Simulation summary

Task: estimate the DFT (PBEsol) result for forsterite (Mg2SiO4) (Pnma).
Answer: volumetric mass density 3.21 g/cm3 and ΔE vs. competing phases -25 meV atom⁻¹
When it is measured, the density is 3.2 g/cm³ (forsterite).

Q: What does r2SCAN meta-GGA give for Co2Au6Ni (Fmmm)?
A: The volumetric mass density is 16.06 g/cm3, the mean NN distance is 2.670 Å, the lattice parameter b is 11.58 Å and the Au-site bond length averaged over the 12 nearest neighbours is 2.841 Å.